HfTi₄In₃ [P4/mmm, No. 123] by r2SCAN → magnitude of e²qQ/h at the Ti site 18.3 MHz, highest Ti NQR frequency 3.92 MHz